Simulation summary

With PBEsol, at 300 K with vibrations, we obtain for C₂OsU₂ (#139) a finite-temperature volume V at 300 K (DFT-PBEsol, vibrations included) of 14.49 Å^3/atom.
With DFT-PBEsol, we obtain for N₄Nb₃V (#187) (lattice fixed to that of VW₃N₄) a calculated band gap of 0.0 eV.
Calculations on BC₂Ca₂Li (#136) with DFT-r2SCAN yield a calculated density of 2.19 g/cm^3, an energy relative to the most stable decomposition products of 112 meV atom⁻¹ and a cohesive energy of 4.72 eV atom⁻¹.
Calculations on the (010) surface of SeSn₃Te₂ (#12) (6.6 Å slab) with DFT-PBEsol yield a work function of 4.2 eV.
Calculations on Nd3TmO6 (P3m1) with DFT-HSE06 (remark: 4f levels left out) yield a calculated band gap of 5.4 eV.
With DFT-PBEsol, we obtain for MoRu (#187) (biaxial ε∥ = -1.2%, (0001) plane) a lowest Γ-point phonon frequency excluding acoustic modes (imaginary reported as negative) of 142.7 cm-1.
With PBEsol+DMFT at 600 K with a fixed double counting, paramagnetic, we obtain for Be₃Fe (#221) (double counting: fixed, kelvin: 600) a paramagnetic DMFT band gap of 0.0 eV, a DMFT mass renormalization of 2.6, a DMFT Sommerfeld coefficient per mole of formula units of 26.5 mJ/(mol K²), a largest PM-state long-lived site magnetic moment along one axis calculated with DMFT of 0.9 Bohr magnetons and a maximum instantaneous local moment along a single axis (DMFT) of 1.71 Bohr magnetons.
Calculations on Pd (at p = 2 GPa) with DFT-PBEsol yield an a-axis lattice constant of 3.862 Å, a calculated density of 12.27 g/cm^3, an average distance from each atom to its closest neighbor of 2.731 Å, a minimum distance from Pd to its nearest neighbors of 2.731 Å, a largest Pd–ligand distance in the first coordination shell of 2.731 Å and a change in cell volume of -0.950 %. As measured, Pd (Fm-3m) at ambient pressure has a density of 12.02 g/cm³ (at STP). As measured, Pd (cubic, Fm-3m) at ambient pressure has a = 3.89 Å.
Calculations on H₆O₆ScY (#148) with DD-r2SCANH with spin-orbit coupling yield an Eg^dir − Eg (DD-r2SCANH) of 0.05 eV.
With DFT-r2SCAN, we obtain for Ti3C2Si (P63/mmc) (+1.6% biaxial strain in the (0001) plane) a calculated band gap of 0.0 eV. In the lab, unstrained Ti3C2Si (P63/mmc) shows a band gap of 0 eV (a metal, no gap).
Calculations on As₄Na₇Ta (#215) with DFT-HSE06 yield a calculated Eg (direct) of 2.06 eV and a calculated band-gap energy (incl. SOC) of 1.64 eV.
Calculations on a nanosheet of C (#166) (2-layer) with DFT (LDA) (remark: doubtful: the cell's symmetry or starting geometry may have kept it from a lower structure) yield a cleavage energy Ecl of 0.1 J m-2.
Calculations on hexagonal Ge₂Sb₂Te₅ (#164) with DFT-HSE06 yield a calculated band gap of 0.5 eV. As measured, Ge2Sb2Te5 (P-3m1) has an optical gap of 0.5 eV (hexagonal).
With DFT-r2SCAN, we obtain for Ba2ScInO5 (Pmc21) a ΔEf of -2.9 eV atom⁻¹.
Calculations on LaAl2Ge2 (P-3m1) (+2% uniaxial strain along [0001], other dimensions held) with DFT-PBEsol yield a ρλ product along [001] of 56.40 10⁻¹⁶ Ω m², a strain energy Es of 3.426 meV atom⁻¹ and a σ (uniaxial, tension positive) of 2.375 GPa.
Calculations on GaIr₃La₂ (#166) with DFT-r2SCAN yield a total magnetic moment per atom of 0.0 μB/atom.
Calculations on Ga6P3As2Sb (Cm) (+2% biaxial strain in the (010) plane) with MACE-MPA-0+D3(BJ) (machine-learned potential) yield a strain energy Es of 7.678 meV atom⁻¹ and a mean in-plane stress (negative in compression) of 2.695 GPa.
With DFT-r2SCAN, we obtain for CoNiTh₂ (#38) a total magnetic moment per atom of 0.0 μB/atom.
Calculations on CuF₄Mn (#1) with r2SCAN+U yield a calculated density of 4.31 g/cm^3 and an energy relative to the most stable decomposition products of 35 meV atom⁻¹.
Calculations on CoFeP₂ (#26) with DFT-r2SCAN yield a ΔEf of -0.5 eV atom⁻¹.
With DFT-r2SCAN, we obtain for ZrCo3B2 (P6/mmm) a maximum local magnetic moment of 0.05 Bohr magnetons, a magnetisation μ0M of 0.04 T and an unsigned degree of spin polarisation at EF of 12 %.
With DFT-PBEsol, we obtain for AuBaSb (#194) a G_VRH of 29.75 GPa, an E_Hill of 74.94 GPa, a single-crystal elastic constant C11 of 120.7 GPa, a single-crystal elastic constant C12 of 49.83 GPa, a single-crystal elastic constant C13 of 25.49 GPa and a single-crystal elastic constant C33 of 61.22 GPa.
With DFT-HSE06, we obtain for As₂CaSn₂ (#164) a ΔEf of -0.5 eV atom⁻¹.
With r2SCAN+rVV10, we obtain for the (103) surface of ThNTe (I4/mmm) a surface energy per unit area of 0.9 J m-2.